Simulation summary

SbAsTe3 [Cm, monoclinic] by r2SCAN+D3(BJ) -> electron effective mass m* 0.24 m₀
spinel MnRh2O4 by r2SCAN+U -> mean Bader effective charge Q_B of Mn 1.51 e, mean Bader effective charge Q_B of Rh 1.35 e, mean Bader effective charge Q_B of O -1.05 e